Calculated properties

cubic ZrS2 (space group Fd-3m) by r²SCAN → ΔHf -1.8 eV atom⁻¹; vs experiment: ZrS2 (α, P-3m1): formation enthalpy = -577.39 kJ/mol (298 K)